Computed values

r2SCAN gives Nb5B2Sb (I4/mcm, no. 140) a Sb 5p orbital occupancy per atom of 3.3 and an occupied Sb 5p band centre relative to EF of -4.49 eV.
r2SCAN predicts that RbBe2InF8 (C2/m, no. 12) has a Rb 4p orbital occupancy per atom of 6.0, a band center ε_4p − E_VBM of occupied Rb states of -6.28 eV, an In 5s orbital occupancy per atom of 0.4, a band center ε_5s − E_VBM of occupied In states of -5.31 eV, an In 5p orbital occupancy per atom of 0.5 and a band center ε_5p − E_VBM of occupied In states of -3.58 eV.
r2SCAN predicts that HoBi2O4Br (P4/mmm, no. 123) has an O 2p orbital occupancy per atom of 5.0, a band center ε_2p − E_VBM of occupied O states of -2.46 eV, a Br 4p orbital occupancy per atom of 5.6 and a band center ε_4p − E_VBM of occupied Br states of -1.76 eV.
r2SCAN predicts that Gd2YMg3AgAu2 (Amm2) has an Ag 4d orbital occupancy per atom of 9.8, an occupied Ag 4d band centre relative to EF of -5.45 eV, an Au 5d orbital occupancy per atom of 9.6 and an occupied Au 5d band centre relative to EF of -5.11 eV.
r2SCAN gives Li2Hg2In (P4/mbm, no. 127) a Hg 5d orbital occupancy per atom of 9.9, an occupied Hg 5d band centre relative to EF of -7.79 eV, an In 5s orbital occupancy per atom of 1.5, an occupied In 5s band centre relative to EF of -5.15 eV, an In 5p orbital occupancy per atom of 2.7 and an occupied In 5p band centre relative to EF of -2.65 eV.
r2SCAN gives Ba6Rh2PdAu (R3, no. 146) a Ba 5p orbital occupancy per atom of 6.0, an occupied Ba 5p band centre relative to EF of -13.90 eV, a Rh 4d orbital occupancy per atom of 9.1, an occupied Rh 4d band centre relative to EF of -1.57 eV, a Pd 4d orbital occupancy per atom of 9.7 and an occupied Pd 4d band centre relative to EF of -2.71 eV.
r2SCAN predicts that TiSb2 (C2/m, no. 12) has a Ti 3d orbital occupancy per atom of 3.0, an occupied Ti 3d band centre relative to EF of -1.33 eV, a Sb 5s orbital occupancy per atom of 1.7, an occupied Sb 5s band centre relative to EF of -9.10 eV, a Sb 5p orbital occupancy per atom of 3.4 and an occupied Sb 5p band centre relative to EF of -2.81 eV.
r2SCAN predicts that Sc4MgRh5 (P4/mmm) has a Sc 3d orbital occupancy per atom of 1.8, an occupied Sc 3d band centre relative to EF of -2.52 eV, a Rh 4d orbital occupancy per atom of 8.5 and an occupied Rh 4d band centre relative to EF of -2.60 eV.